Calculated properties

- Ag3PO4 (space group P-43n): HSEsol magnetization M 0.00 μB/atom
- Sc₂Ni₃Al₉ (space group No. 15): r²SCAN magnetization M 0.05 μB/atom